Simulation summary

## Zr2Hf2Se3STe4 (Cm)
rev-vdW-DF2 results
volume of the unit cell (24 atoms): 645.8 Å³

## Yb3InC (Pm-3m)
r2SCAN results
remark: doubtful: two programs disagree under PBEsol
volume of the unit cell (Z = 1): 123.3 Å³

## Nb2AsP (Imm2)
PET-OMat-S (machine-learned potential) results
volume of the unit cell (8 atoms): 136.1 Å³

## Co2CrMoB6 (Amm2)
PBE results
volume of the unit cell: 161.6 Å³
number of atoms in the cell: 20

## IrLaGe2 (Cmcm)
r2SCAN results
volume of the unit cell: 333.8 Å³
number of atoms in the cell: 16

## MoWS4 (Cm)
LDA results
volume of the unit cell: 202.4 Å³
number of formula units Z: 2

## GdHBr2 (P6_3/mmc)
HSE06+D3(BJ) results
volume of the unit cell (8 atoms): 173.0 Å³

## Co2Ru4NbTi (Pmm2)
PBEsol results
volume of the unit cell (Z = 1): 105.1 Å³
volume per atom: 13.14 Å³

## RuPbO3 (Pm-3m)
PBEsol results
remark: doubtful
volume of the unit cell (5 atoms): 60.62 Å³

## Fe2BiScO6 (R3)
CHGNet 0.3.0 (machine-learned potential) results
volume of the unit cell (hexagonal axes): 364.3 Å³
number of atoms in the cell: 30

## PdTiGeSi (Pmn2_1)
MACE-MPA-0 (machine-learned potential) results
remark: doubtful: it relaxed to a cell whose proportions differ from the given one's by over 8%
volume of the unit cell: 119.1 Å³
number of atoms in the cell: 8
volume per atom: 14.89 Å³

## hcp Li (P6_3/mmc)
MEAM (force field) results
volume of the unit cell (2 atoms): 42.52 Å³
volume per atom: 21.26 Å³

## GaIrHfMg (F-43m)
PBEsol results
volume of the unit cell: 255.7 Å³
number of atoms in the cell: 16

## HfS2 (Pa-3)
PBEsol results
volume of the unit cell: 241.8 Å³
number of formula units Z: 4

## magnetoplumbite (Fe12PbO19)
LAK results
volume of the unit cell: 707.8 Å³
number of atoms in the cell: 64

## In2AuSrGe (I4mm)
HSE06 results
volume of the unit cell: 247.6 Å³
number of formula units Z: 2
volume per atom: 24.76 Å³

## MgCoNi2C (P4/mmm)
LDA results
volume of the unit cell (Z = 1): 51.56 Å³
volume per atom: 10.31 Å³

## ordered Mg0.25Cd0.75Se (P-43m)
r2SCAN+rVV10 results
volume of the unit cell (8 atoms): 222.2 Å³
volume per atom: 27.78 Å³

## ordered Hf0.5Ti0.5O2 (I4_1/a)
PET-OMat-S (machine-learned potential) results
volume of the unit cell (24 atoms): 259.3 Å³

## Zn3Sb2As4 (P21/c)
r2SCAN+rVV10 results
volume of the unit cell: 1827 Å³
number of atoms in the cell: 72
volume per atom: 25.38 Å³

## Os3EuSi3 (I4/mmm)
r2SCAN results
volume of the unit cell: 444.4 Å³
number of atoms in the cell: 28

## ZnCdO2 (P4/mmm)
PBE results
volume of the unit cell: 48.30 Å³
number of formula units Z: 1
volume per atom: 12.07 Å³

## FeV3Nb2 (R-3m)
HSE06 results
volume of the unit cell (hexagonal axes, Z = 3): 256.7 Å³
volume per atom: 14.26 Å³

## monoclinic Ga2O3
r2SCAN results
volume of the unit cell (Z = 4): 211.9 Å³

## Ga2S3 (R-3c)
r2SCAN+SOC results
volume of the unit cell (hexagonal axes): 545.5 Å³
number of atoms in the cell: 30

## ZnTi2H2 (I4/mmm)
rev-vdW-DF2 results
volume of the unit cell (10 atoms): 103.8 Å³

## Co4Fe5Si3 (Imm2)
PBEsol results
volume of the unit cell: 255.3 Å³
number of formula units Z: 2

## ordered ZnS0.25Te0.75 (R3m)
PBEsol results
volume of the unit cell (hexagonal axes): 616.0 Å³
number of atoms in the cell: 24

## CaBaSi (P-62m)
r2SCAN+rVV10 results
volume of the unit cell (Z = 3): 294.5 Å³
volume per atom: 32.72 Å³

## GdBO3 (C2/c)
r2SCAN results
volume of the unit cell: 678.6 Å³
number of atoms in the cell: 60
volume per atom: 11.31 Å³

## Ca4PoTe3 (Pm-3m)
PBEsol results
volume of the unit cell (8 atoms): 254.0 Å³

## SnGeSi4 (P-3m1)
SevenNet-l3i5 (machine-learned potential) results
volume of the unit cell (Z = 2): 279.1 Å³